Crystal & Symmetry & Method & E_form (SOC) [eV per atom] & DOS at E_F with SOC [per eV per atom] \\
\hline
LuCmN2 & R-3m & DFT-r2SCAN & -1.787 & 0.07 \\
CmBr2Cl6 & P-1 & r2SCAN+rVV10 & -1.100 & 0.68 \\